Na3Sr2CaSb2Bi (Amm2) by PBEsol → S-wave velocity of the polycrystalline material 2.248 km s⁻¹, elastic-constant Debye temperature T_D 236.8 K
Ta2Ti3WRu6 (Immm) by PET-OMat-S (machine-learned potential) → S-wave velocity of the polycrystalline material 2.663 km s⁻¹, elastic-constant Debye temperature T_D 359.1 K